Calculated properties

SrCaRu₂Ge₂ (P4mm) by r²SCAN → closest Ru–Ge contact distance 2.48 Å, closest Ca–Ru contact distance 2.99 Å, closest Sr–Ru contact distance 3.16 Å
Pt₂Cu₃ (C2/m) by r²SCAN → Pt 5d electron count per atom (filled states) 9.2, centroid of the occupied Pt 5d PDOS (EF = 0) -3.19 eV, Cu 3d electron count per atom (filled states) 9.8, centroid of the occupied Cu 3d PDOS (EF = 0) -2.55 eV
In2TeSe2 (I41md) by r²SCAN+rVV10 → main component Vzz of the EFG tensor at Se -6.99 ×10²¹ V/m², Se-site field-gradient asymmetry parameter 0.40
cubic CsPbCl₃ by r²SCAN+rVV10 → n-type DOS effective mass 0.93 m0, conduction band effective density of states Nc at 300 K 2.3e+19 cm⁻³, CB1–CB2 separation 0.00 eV, valence-band hole effective mass 0.21 m0, hole density-of-states effective mass 0.20 m0, effective density of states for holes at T = 300 K 2.3e+18 cm⁻³
Sr₃AlSb₃ (Cmce), Al_Sb, at (0, 0.21, 0.39), Wyckoff 8f, defect E_form minimized over allowed chemical potentials by r²SCAN+rVV10 with HSE06 band edges → E_f(q = +2, EF = E_VBM) 2.02 eV, E_f(q = +1, EF = E_VBM) 1.78 eV, E_f(q = 0, EF = E_VBM) 1.96 eV, E_f(q = -1, EF = E_VBM) 2.43 eV, E_f(q = -2, EF = E_VBM) 3.76 eV
K3Ag2Cl6 (I4/mmm) by r²SCAN+rVV10 → main component Vzz of the EFG tensor at Ag -5.72 ×10²¹ V/m², Ag-site field-gradient asymmetry parameter 0.00
YScMg₆ (P4/mmm) by r²SCAN → mean net atomic charge of Y from Bader analysis 0.87 e, mean net atomic charge of Sc from Bader analysis 0.75 e, mean net atomic charge of Mg from Bader analysis -0.27 e
Dy₃Cu₄Si₄ (Immm) by r²SCAN → Dy 5d electron count per atom (filled states) 2.4, centroid of the occupied Dy 5d PDOS (EF = 0) -2.79 eV, Cu 3d electron count per atom (filled states) 9.7, centroid of the occupied Cu 3d PDOS (EF = 0) -3.45 eV, Si 3p electron count per atom (filled states) 3.2, centroid of the occupied Si 3p PDOS (EF = 0) -2.94 eV
SrRuF6 (P-1) by r²SCAN and HSE06 → wavenumber of the highest-lying longitudinal polar phonon 684 cm-1
SiTe (C2/m) by r²SCAN+rVV10 → volume 31.1 Å3/atom
NiAs-type ScTe (P63/mmc) by r²SCAN → formation energy per atom -1.34 eV per atom
CuAl₅Te₈ (C2) by r²SCAN and r²SCAN+rVV10 → clamped-ion dielectric permittivity ε(∞) 7.73, ε_ionic 2.09, index of refraction 2.78, birefringence 0.015, below-bandgap Fresnel reflectance 0.222, high-frequency polarizability α∞ 69.7 Å³ per formula unit
A15 Mo₃Si by AM05 → formation energy per atom -0.40 eV per atom; vs experimental value: formation enthalpy -116.3 kJ/mol (cubic, 298 K)
CdGa₂O₂ (C2/m) by r²SCAN → theoretical density 6.01 g/cc, signed distance to the hull of all other phases (positive above) 81 meV/atom, energy of cohesion 3.82 eV per atom, density of states at the Fermi level 0.08 per eV per atom
RhSnAs (P2₁/c) by r²SCAN → closest Rh–As contact distance 2.40 Å, closest Rh–Sn contact distance 2.69 Å
SrGe2O5 (P-1), (110) surface, ending in 2 O over O by r²SCAN → γ_surf 0.50 J m⁻²
Sr₂GaTaO₆ (I4/m) by HSE → phonon thermal conductivity in the direction of highest conductivity at 300 K from HSE06 Boltzmann transport calculations 4.66 W m-1 K-1
NbW₃S₆Se₂ (P3m1) by r²SCAN-L → N(E) within ~0.4 eV of EF 0.211 states/eV per atom
Si₀.₅₁₂N₀.₄₈₈ glass (mass density 3.1 g cm⁻³) by r²SCAN+rVV10 (remark: a learned potential made the glass) → cv (harmonic, 100 K) 0.174 J g⁻¹ K⁻¹, cv (harmonic, 150 K) 0.327 J g⁻¹ K⁻¹, cv (harmonic, 200 K) 0.467 J g⁻¹ K⁻¹, cv (harmonic, 250 K) 0.588 J g⁻¹ K⁻¹, cv (harmonic, 300 K) 0.688 J g⁻¹ K⁻¹, cv (harmonic, 400 K) 0.835 J g⁻¹ K⁻¹
K3Pb2NpS6 (C2/m) by r²SCAN+rVV10 shifted to the HSE06 gap → calculated excess of the optical onset over the energy gap 0.04 eV, direct absorption onset at α = 10 μm⁻¹ 2.35 eV, direct absorption coefficient at 589 nm 5.7 per μm, photovoltaic efficiency limit of a 0.5 μm film from direct optical transitions 30.7 %
CrRh₃(0001) (P6₃/mmc), 6.3 Å thick by PET-OMat-S (machine-learned potential) → γ_surf 2.19 J m⁻²
CaMg₂Sn₃ (Cmmm) by r²SCAN → imaginary part of the interband dielectric function at 3 eV 10, imaginary part of the interband dielectric function at 5 eV 4.6
Ta₆RuGa (Pm3̄) by r²SCAN → main component Vzz of the EFG tensor at Ta -22.4 ×10²¹ V/m², Ta-site field-gradient asymmetry parameter 0.48, abs(CQ) for Ta 1720 MHz, Ta NQR frequency ν_NQR (highest line) 360 MHz, main component Vzz of the EFG tensor at Ru 0.00 ×10²¹ V/m², main component Vzz of the EFG tensor at Ga 0.00 ×10²¹ V/m²
Ag₂AlAsSe₄ (I4̄) by r²SCAN+rVV10 → calculated electronic band gap 1.10 eV
β-(AlₓIn₁₋ₓ)₂O₃ (x = 0.75)/β-AlInₓGa₁₋ₓO₃ (x = 0.5) heterostructure (substrate: β-AlIn₀.₅Ga₀.₅O₃(010)) by a dielectric-dependent hybrid + SOC → conduction band offset ΔEc (positive if lower in β-Al₁.₅In₀.₅O₃) -0.728 eV, calculated band gap Eg of β-Al₁.₅In₀.₅O₃ 6.02 eV, calculated band gap Eg of β-AlIn₀.₅Ga₀.₅O₃ 5.14 eV
Ba₃CaAg₂ (C2/m) by r²SCAN → main component Vzz of the EFG tensor at Ca 1.28 ×10²¹ V/m², Ca-site field-gradient asymmetry parameter 0.15, abs(CQ) for Ca 1.26 MHz, Ca NQR frequency ν_NQR (highest line) 0.270 MHz
AlC₄N₂H₄Br₃ (C2/c) by r²SCAN+rVV10 → vibrational free energy at 50 K 163 meV/atom, vibrational free energy at 100 K 161 meV/atom, vibrational free energy at 200 K 150 meV/atom, vibrational free energy at 298 K 135 meV/atom, vibrational free energy at 600 K 62 meV/atom, vibrational free energy at 1000 K -76 meV/atom
Sb₈Se₃S₉ (P1̄) by r²SCAN+rVV10 → average frequency weighted by the Sb partial VDOS 102 cm-1, average frequency weighted by the Se partial VDOS 135 cm-1, average frequency weighted by the S partial VDOS 209 cm-1
Sr₂CaF₆ (Immm) by r²SCAN → electron band mass 0.55 m0
Ta₃NbS₈ (R3̄m) by r²SCAN+rVV10 → ρλ product along the least favorable axis 140 ×10⁻¹⁶ Ω m²
InCrTe4 (C2/m) by r²SCAN+rVV10 → calculated band gap of the monolayer 0.00 eV
Heusler Co₂MnSi(210) by r²SCAN → vacuum work function 4.23 eV